Computed values

formula & space group & system & functional & remark & result \\
\hline
CsGaSe₃ & #14 & substitutional phosphorus impurity at the selenium site (P_{Se}), crystallographic site 4e, x/a = 0.05, y/b = 0.68, z/c = 0.86 & r2SCAN+rVV10 with HSE06 band edges & - & emission width at 300 K (electron capture at charge 0) 0.59 eV \\
BeSeO3·H2O & P212121 & O vacancy, site 4a at 0.23 0.42 0.14 & r2SCAN with HSE06 band edges & further charges may be stable & emission width at 300 K (electron capture at charge +2) 0.83 eV \\
KHfS2F & P21/m & Hf vacancy & r2SCAN with HSE06 band edges & - & emission width at 300 K (hole capture at charge -4) 0.36 eV \\
Zn₂VN₃ & #36 & vanadium vacancy defect (Va_{V}) & r2SCAN with HSE06 band edges & - & emission width at 300 K (hole capture at charge +2) 0.55 eV \\
RbTi2Br9 & P2/c & Ga on Ti's site & r2SCAN+rVV10 with HSE06 band edges & - & emission width at 300 K (electron capture at charge 0) 0.51 eV \\
β-potassium bismuth sulfide & - & bismuth on the sulfur site (Bi_{S}) & r2SCAN+rVV10 with HSE06 band edges & further charges may be stable & emission width at 300 K (electron capture at charge 0) 0.37 eV \\
Mg₂CdZnS₄ & #121 & zinc vacancy defect (Vac_{Zn}) & r2SCAN with HSE06 band edges & further charges may be stable & emission width at 300 K (electron capture at charge -1) 0.42 eV \\
Ga₅As₃Se₃ & #25 & substitutional nitrogen impurity at the selenium site (N_{Se}), Wyck. 2h, x/a = 0.5, y/b = 0.35, z/c = 0.28 & r2SCAN+rVV10 with HSE06 band edges & further charges may be stable & emission width at 300 K (electron capture at charge 0) 0.38 eV \\
orthorhombic lutetium molybdate & - & substitutional magnesium impurity at the lutetium site (Mg_{Lu}) & r2SCAN with HSE06 band edges & - & emission width at 300 K (electron capture at charge 0) 0.67 eV \\
LaSb3Te6 & P21/m & interstitial La & r2SCAN+rVV10 with HSE06 band edges & further charges may be stable & emission width at 300 K (electron capture at charge +2) 0.28 eV \\
zinc-blende ZnSe & F-43m & As on Se's site & HSE06 hybrid DFT & further charges may be stable & emission width at 300 K (electron capture at charge 0) 0.34 eV \\
Ba₅Pt₂O₉ & #150 & barium vacancy defect (Vac_{Ba}), 1a (0, 0, 0) & r2SCAN with HSE06 band edges & further charges may be stable & emission width at 300 K (electron capture at charge -1) 0.50 eV \\
BiSnBS4 & P21 & Bi on Sn's site & r2SCAN+rVV10 with HSE06 band edges & further charges may be stable & emission width at 300 K (hole capture at charge -1) 0.50 eV \\
O3-NaRhO₂ & - & substitutional magnesium impurity at the sodium site (Mg_{Na}) & r2SCAN with HSE06 band edges & further charges may be stable & emission width at 300 K (hole capture at charge 0) 0.53 eV \\
Hf₃O₃N₂ & #8 & substitutional chlorine impurity at the oxygen site (Cl_{O}), 2a (0.81, 0, 0.32) & r2SCAN with HSE06 band edges & - & emission width at 300 K (hole capture at charge 0) 0.59 eV \\
β-aluminium titanate & #63 & substitutional cobalt impurity at the titanium site (Co_{Ti}) & r2SCAN with HSE06 band edges & - & emission width at 300 K (electron capture at charge 0) 0.72 eV \\